SrGe2Br3Cl3 (Cm) | r2SCAN+rVV10 | mean distance from Br to its 3 nearest neighbours 2.931 Å | mean distance from Cl to its 3 nearest neighbours 2.749 Å